Calculated properties

r2SCAN shifted to the HSE06 gap with spin–orbit coupling run on PbS in P63/mmc finished: refractive index at long wavelengths = 3.19, electronic permittivity = 10.2, refractive index at 589 nm = 4.03, birefringence at long wavelengths = 0.659, birefringence at 589 nm = 1.707, onset of direct absorption at 1 per μm = 1.21 eV [experiment: PbS (Fm-3m): refractive index = 3.91, electronic permittivity = 17.2 (298 K)]
r2SCAN+U run on triclinic cobalt pyroarsenate (Co2As2O7) in P-1, no. 2 finished: Neel temperature = 12 K, mean field temperature = 31 K, Curie Weiss temperature = -31 K, magnon bandwidth = 5.8 meV, fastest magnon speed = 2.2 km/s, slowest magnon speed = 0.70 km/s